Computed values

crystal & symmetry & functional & result \\
\hline
SeO$_{2}$ (selenious anhydride) & Fdd2, No. 43 & SOGGA & cell volume (24 atoms) 329.5 Å³ \\
Mg2PdSn2 & I41/amd & PBEsol & unit cell volume (20 atoms) 424.3 Å³ \\
Pt3Zn & P-6m2 & r2SCAN+rVV10 & volume of the conventional unit cell (Z = 1) 59.08 Å³ \\
Os$_{2}$RuHf$_{3}$ & P4/mmm, No. 123 & r2SCAN & unit cell volume (Z = 1) 101.7 Å³ \\
Sc$_{2}$MgGe$_{2}$ & P4/mbm, No. 127 & PBEsol & cell volume V (Z = 2) 188.6 Å³ \\
Pd$_{3}$Hf$_{2}$ & Cmcm, No. 63 & r2SCAN & cell volume V (Z = 4) 347.8 Å³; volume per atom 17.39 Å³ \\
Sn$_{5}$SeTe$_{4}$ & C2/m, No. 12 & r2SCAN & volume of the conventional unit cell 625.1 Å³; number of formula units Z 2; volume per atom 31.25 Å³ \\
ZrRh6Au2 & Immm & PBEsol & volume of the unit cell (Z = 2) 270.8 Å³ \\
NaK$_{5}$ & P6$_{3}$/mmc, No. 194 & r2SCAN & volume of the unit cell 860.0 Å³; number of atoms in the cell 12; volume per atom 71.67 Å³ \\
ZnTe (zinc telluride) & - & SevenNet-l3i5 (machine-learned potential) & conventional cell volume (Z = 4) 236.7 Å³ \\
NiFeAl2S5 & C2 & r2SCAN+rVV10 & unit cell volume (Z = 4) 712.8 Å³ \\
Cu2ZrP2 & P-3m1 & r2SCAN & volume of the unit cell (Z = 1) 77.02 Å³; volume per atom 15.40 Å³ \\
Si$_{4}$CN$_{3}$ & Cmmm, No. 65 & r2SCAN & unit-cell volume (16 atoms) 145.4 Å³ \\
Ga$_{7}$Zn$_{5}$ & C2/m, No. 12 & r2SCAN & unit-cell volume 414.2 Å³; number of atoms in the cell 24 \\
AlGaN$_{2}$ & P4/mmm, No. 123 & WC & unit cell volume 36.11 Å³; number of formula units Z 1 \\
Al$_{5}$InPAs$_{5}$ & P3m1, No. 156 & r2SCAN+D3(BJ) & unit cell volume (Z = 1) 276.0 Å³ \\
Cu$_{5}$Co & P$\bar{3}$m1, No. 164 & PBEsol & unit cell volume (Z = 1) 67.09 Å³ \\
AlGaO$_{3}$ & R3c, No. 161 & MACE-MPA-0 (machine-learned potential) & volume of the conventional unit cell (hexagonal axes) 279.4 Å³; number of formula units Z 6 \\
Au$_{5}$Pt$_{3}$ & Cmmm, No. 65 & r2SCAN-L & volume of the unit cell (16 atoms) 273.5 Å³ \\
ZnSr$_{5}$O$_{6}$ & C2/m, No. 12 & MACE-MPA-0 (machine-learned potential) & volume of the unit cell (24 atoms) 396.1 Å³ \\
Li$_{2}$SiAs$_{2}$ & Fdd2, No. 43 & r2SCAN & conventional cell volume (40 atoms) 778.8 Å³ \\
SrIr2GaSn & P4/nmm & r2SCAN & cell volume V 206.7 Å³; number of formula units Z 2; volume per atom 20.67 Å³ \\
C$_{6}$H$_{6}$Br$_{2}$N$_{2}$O & P$\bar{1}$, No. 2 & HSE06+D3 & cell volume V 420.5 Å³; number of atoms in the cell 34; volume per atom 12.37 Å³ \\
TiAlScBeO$_{6}$ & Pna2$_{1}$, No. 33 & r2SCAN & cell volume (40 atoms) 388.8 Å³ \\
Cs3Bi2I6Cl3 & P-3m1 & r2SCAN & cell volume 609.6 Å³; number of formula units Z 1 \\
3C-SiC & F-43m & r2SCAN+rVV10 & conventional cell volume (Z = 4) 82.44 Å³ \\
Pt$_{3}$ReB & P$\bar{3}$m1, No. 164 & PBEsol & volume of the conventional unit cell 131.9 Å³; number of atoms in the cell 10 \\
Hf$_{2}$Fe$_{2}$Ba$_{4}$O$_{11}$ & P4/mmm, No. 123 & r2SCAN & cell volume V 276.1 Å³; number of atoms in the cell 19 \\
Mn2Pt5Co & P3m1 & SevenNet-l3i5 (machine-learned potential) & unit-cell volume (Z = 1) 113.6 Å³ \\
zinc-blende gallium bismide & F$\bar{4}$3m, No. 216 & PBEsol & unit cell volume 253.9 Å³; number of formula units Z 4; volume per atom 31.73 Å³ \\
Ga$_{3}$Ba$_{12}$O$_{5}$ & Ia$\bar{3}$d, No. 230 & HSE06+D3 & volume of the unit cell (160 atoms) 5160 Å³; volume per atom 32.25 Å³ \\
Na4CaBi2 & R-3m & PBEsol & unit cell volume (hexagonal axes, 21 atoms) 621.3 Å³ \\